Calculated properties

At the r²SCAN level, Sc6Ge2SbTe3 (C2/m) shows a reflectance (450 nm) of 39 %, a reflectance (550 nm) of 39 %, a reflectance (633 nm) of 43 % and a reflectance (650 nm) of 45 %.
At the r²SCAN level, In3S4 (Fd-3m) shows a reflectance (450 nm) of 22 %, a reflectance (550 nm) of 16 %, a reflectance (633 nm) of 10 % and a reflectance (650 nm) of 9 %.
At the r²SCAN level, TmPd2Ge (Pnma, No. 62) shows a reflectance (450 nm) of 48 %, a reflectance (550 nm) of 53 %, a reflectance (633 nm) of 54 % and a reflectance (650 nm) of 53 %.
At the r²SCAN+rVV10 level, La2MgBi5 (Cmmm) shows a reflectance (450 nm) of 59 %, a reflectance (550 nm) of 60 %, a reflectance (633 nm) of 61 % and a reflectance (650 nm) of 61 %.
At the r²SCAN level, trigonal ordered Ba$_{0.25}$Ca$_{0.75}$Al$_2$ (P3m1) shows a reflectance (450 nm) of 60 %, a reflectance (550 nm) of 57 %, a reflectance (633 nm) of 58 % and a reflectance (650 nm) of 59 %.
According to r²SCAN, tetragonal TaCu$_4$Zn$_5$ (P4/mmm) has a reflectance (450 nm) of 48 %, a reflectance (550 nm) of 52 %, a reflectance (633 nm) of 67 % and a reflectance (650 nm) of 71 %.
According to r²SCAN, tetragonal Rh$_4$Zn$_2$GaSi (P4/mmm) has a reflectance (450 nm) of 50 %, a reflectance (550 nm) of 49 %, a reflectance (633 nm) of 49 % and a reflectance (650 nm) of 49 %.
At the r²SCAN level, monoclinic Mg$_4$Ni$_2$In$_3$ (C2/m) shows a reflectance (450 nm) of 64 %, a reflectance (550 nm) of 57 %, a reflectance (633 nm) of 59 % and a reflectance (650 nm) of 60 %.
According to r²SCAN, rhombohedral YScPTe (R3m) has a reflectance (450 nm) of 34 %, a reflectance (550 nm) of 31 %, a reflectance (633 nm) of 39 % and a reflectance (650 nm) of 39 %.
At the r²SCAN level, tetragonal ScZn$_2$Ge (P4/mmm) shows a reflectance (450 nm) of 65 %, a reflectance (550 nm) of 66 %, a reflectance (633 nm) of 65 % and a reflectance (650 nm) of 65 %.
According to r²SCAN, monoclinic La$_3$IrC$_4$ (C2/m) has a reflectance (450 nm) of 36 %, a reflectance (550 nm) of 37 %, a reflectance (633 nm) of 47 % and a reflectance (650 nm) of 48 %.
According to r²SCAN+rVV10, BaSrPtAl (R3m) has a reflectance (450 nm) of 53 %, a reflectance (550 nm) of 54 %, a reflectance (633 nm) of 61 % and a reflectance (650 nm) of 61 %.
According to r²SCAN+rVV10, rhombohedral Ba$_2$NiPd (R3m) has a reflectance (450 nm) of 46 %, a reflectance (550 nm) of 43 %, a reflectance (633 nm) of 44 % and a reflectance (650 nm) of 43 %.
According to r²SCAN, orthorhombic SrCa$_4$Rh (Immm) has a reflectance (450 nm) of 46 %, a reflectance (550 nm) of 53 %, a reflectance (633 nm) of 62 % and a reflectance (650 nm) of 64 %.
According to r²SCAN, monoclinic Ca$_2$Pd$_6$InB (C2/m) has a reflectance (450 nm) of 56 %, a reflectance (550 nm) of 57 %, a reflectance (633 nm) of 57 % and a reflectance (650 nm) of 55 %.
According to r²SCAN, hexagonal Hf$_3$Se$_4$ (P6$_3$/m) has a reflectance (450 nm) of 27 %, a reflectance (550 nm) of 23 %, a reflectance (633 nm) of 31 % and a reflectance (650 nm) of 33 %.
At the r²SCAN level, Sc5MgAs6 (C2/m) shows a reflectance (450 nm) of 39 %, a reflectance (550 nm) of 36 %, a reflectance (633 nm) of 39 % and a reflectance (650 nm) of 39 %.
According to r²SCAN, tetragonal Ca$_2$Sc$_2$Ge$_2$O (I4/mmm) has a reflectance (450 nm) of 44 %, a reflectance (550 nm) of 37 %, a reflectance (633 nm) of 39 % and a reflectance (650 nm) of 40 %.
At the r²SCAN level, orthorhombic Zr$_2$AgC (Cmcm) shows a reflectance (450 nm) of 43 %, a reflectance (550 nm) of 48 %, a reflectance (633 nm) of 55 % and a reflectance (650 nm) of 55 %.
According to r²SCAN+rVV10, monoclinic Ba$_2$BiTe$_4$ (C2/m) has a reflectance (450 nm) of 35 %, a reflectance (550 nm) of 46 %, a reflectance (633 nm) of 50 % and a reflectance (650 nm) of 50 %.
At the r²SCAN level, tetragonal TaPd$_{12}$Zn$_3$ (P4/mmm) shows a reflectance (450 nm) of 55 %, a reflectance (550 nm) of 66 %, a reflectance (633 nm) of 66 % and a reflectance (650 nm) of 65 %.
At the r²SCAN level, orthorhombic MgNiAs (Pnma) shows a reflectance (450 nm) of 44 %, a reflectance (550 nm) of 39 %, a reflectance (633 nm) of 35 % and a reflectance (650 nm) of 34 %.